Calculated properties

Calculations on BaTeSe (space group Imm2, no. 44) with r2SCAN+rVV10 yield a plasma frequency of 3.55 eV, a rms Fermi velocity of 9.77 ×10⁵ m/s, a resistivity times mean free path of 46.6 ×10⁻¹⁶ Ω m², a lowest plasma frequency of 0.23 eV, a highest plasma frequency of 5.87 eV and a resistivity times mean free path along best axis of 20.1 ×10⁻¹⁶ Ω m².
Calculations on the 193Ir Mössbauer spectrum of Ba2Pt3IrO12 (space group C2/m) with r2SCAN yield an isomer shift against Ir metal (Ir) of 0.70 mm/s.
Calculations on FrSbBrF<sub>3</sub> (space group P-1, no. 2) with r2SCAN yield a computed least direct gap of 4.39 eV, a computed band gap with spin-orbit coupling of 4.19 eV and a computed least direct gap with spin-orbit coupling of 4.31 eV.
With PBEsol, we obtain for La<sub>3</sub>Ni<sub>2</sub>C<sub>6</sub> (space group I4/mmm, no. 139) a density of states within about 0.4 eV of the Fermi level of 0.708 states/eV per atom.
With r2SCAN+rVV10 with HSE06 band edges, we obtain for the V<sub>Al</sub> defect in Sr<sub>2</sub>YAlTe<sub>5</sub> (space group Cmc2<sub>1</sub>, no. 36) (growth conditions most conducive to defect formation) a formation energy with Fermi level at valence band top (charge +3) of 1.35 eV, a formation energy with Fermi level at valence band top (charge +2) of 0.79 eV, a formation energy with Fermi level at valence band top (charge +1) of 0.91 eV, a formation energy with Fermi level at valence band top (charge 0) of 1.80 eV, a formation energy with Fermi level at valence band top (charge -1) of 1.95 eV and a formation energy with Fermi level at valence band top (charge -2) of 3.08 eV.
With r2SCAN, we obtain for Pt3AuZn8 (space group I4/mmm) an interband ε2 (0.5 eV) of 26, an interband ε2 (0.75 eV) of 29, an interband ε2 (1 eV) of 35, an interband ε2 (1.25 eV) of 33, an interband ε2 (1.5 eV) of 34 and an interband ε2 (2 eV) of 12.
Calculations on BiNiPd<sub>2</sub>Te<sub>3</sub> (space group P3m1, no. 156) with PBEsol yield a volume of 21.8 Å³ per atom.
Calculations on a nearest-neighbor Ga<sub>Zr</sub>–Cl<sub>O</sub> pair in monoclinic zirconium(IV) oxide (space group P2<sub>1</sub>/c, no. 14) with HSE06 (remark: the host may rearrange around Cl_O–Ga_Zr(+4)) yield a net spin moment (charge +4) of 0 μB.
With r2SCAN, we obtain for CaAlSi<sub>2</sub> (space group P-3m1, no. 164) a bulk modulus of 64 GPa.
Calculations on Pd<sub>7</sub>GeP<sub>2</sub> (space group I4/mmm, no. 139) with r2SCAN yield a permittivity at 633 nm (ε1) of -5.8 and a permittivity at 633 nm (ε2) of 20.
Calculations on the KTa<sub>0.25</sub>Sb<sub>0.75</sub>O<sub>3</sub>/LaAl<sub>0.5</sub>Sc<sub>0.5</sub>O<sub>3</sub> interface, coherently strained to (001)-oriented KTa<sub>0.25</sub>Sb<sub>0.75</sub>O<sub>3</sub> with a dielectric-dependent hybrid + SOC (remark: this method failed a lab check: barrier for electrons) yield an electron barrier from the first layer into the second of 3.759 eV.
Calculations on magnesium metastannate (space group P2<sub>1</sub>/m, no. 11) with HSE06+D3 (remark: without LO-TO splitting) yield a highest zone-center phonon frequency of 776 cm⁻¹.